## monoclinic MgSb4Se7 (C2/m), (201) slab
r2SCAN+rVV10 results
specific surface energy: 0.36 J m⁻²

## orthorhombic AlZnNb (Imma), (110) slab, a half layer of Nb termination above ZnAl
r²SCAN results
specific surface energy: 2.25 J m⁻²

## orthorhombic iron diboride (Pnma), (010) slab, B termination above Fe
r²SCAN results
specific surface energy: 3.93 J m⁻²

## tetragonal PtCo3 (I4/mmm), (100) slab, 3.6 Å thick layer
HSEsol results
remark: doubtful: it includes the strain energy of another functional's geometry
specific surface energy: 2.09 J m⁻²

## monoclinic Zr8C2O (C2/m), (110) slab
r²SCAN results
specific surface energy: 1.87 J m⁻²

## tetragonal BiSnGa (I4mm), (110) slab
r2SCAN+rVV10 results
specific surface energy: 0.24 J m⁻²

## tetragonal AlCuGeSiAs4 (I-4), (001) slab
r²SCAN results
remark: may be polar
specific surface energy: 0.93 J m⁻²

## triclinic Al2In2Zn2AgLi3S10 (P1), (100) slab
r2SCAN+rVV10 results
specific surface energy: 0.69 J m⁻²

## tetragonal Zr3Ge (P42/n), (130) slab
r²SCAN results
specific surface energy: 1.88 J m⁻²

## orthorhombic Ga2NiDy (Cmcm), (112) slab, spin-paired calculation
r²SCAN results
specific surface energy: 1.42 J m⁻²

## NbFeSb (F-43m), (100) surface, no spin
r²SCAN results
specific surface energy: 2.41 J m⁻²

## Sc5SbS4 (Immm), (010) surface
r²SCAN results
specific surface energy: 0.52 J m⁻²

## tetragonal Heusler FeRh2Sb, (114) slab
r²SCAN results
specific surface energy: 1.37 J m⁻²

## orthorhombic silicon monotelluride (Pnma), (110) slab
r2SCAN+D4 results
specific surface energy: 0.20 J m⁻²

## orthorhombic strontium peroxide (Immm), (100) slab, 14.7 Å thick layer
r²SCAN results
specific surface energy: 0.89 J m⁻²

## tetragonal MnKTe2 (I-4m2), (110) slab
r²SCAN results
specific surface energy: 0.08 J m⁻²